Formula & Symmetry & System & Functional & Remark & Magnetization M [Bohr magnetons per atom] \\
\hline
PtLuC$_{2}$ & Amm2, orthorhombic & - & DFT (r2SCAN) & - & 0.00 \\
ZnNaPO$_{4}$ & Cmcm, orthorhombic & - & DFT (r2SCAN) & - & 0.00 \\
Tc$_{2}$CoCdO$_{6}$ & R$\bar{3}$, rhombohedral & - & r²SCAN+U & - & 0.00 \\
HfNa$_{2}$F$_{6}$ & P$\bar{1}$, triclinic & - & DFT (r2SCAN) & - & 0.00 \\
FeScCl$_{6}$ & R3, rhombohedral & 2D sheet, 2-layer stack & LAK & - & 0.62 \\
PbPt$_{2}$Pd$_{5}$ & P4/mmm, tetragonal & - & DFT (PBE) & - & 0.00 \\
LN-type TiZnO$_{3}$ & - & - & DFT (r2SCAN) & - & 0.00 \\
HgF$_{2}$ & P6$_{3}$mc, hexagonal & - & r²SCAN+D4 & - & 0.00 \\
Mn$_{2}$Li$_{3}$O$_{5}$ & C2/m, monoclinic & - & r²SCAN+U & - & 0.00 \\
weberite-type TaSm$_{3}$O$_{7}$ & C222$_{1}$, orthorhombic & - & DFT (r2SCAN) & 4f moments left out & 0.00 \\
TaRuH3 & Pm-3m & - & DFT (r2SCAN) & - & 0.00 \\
MnCrF6 & I4/mmm & - & DFT (r2SCAN) & - & 0.00 \\